1. YPS4 bilayer: r2SCAN+rVV10 interlayer normal stiffness 36.2 GPa/nm, in-plane interlayer spring constant per unit area (k_∥) 14.4 GPa/nm, vertical separation Δz from the lower layer's top atom to the upper layer's bottom atom 1.67 Å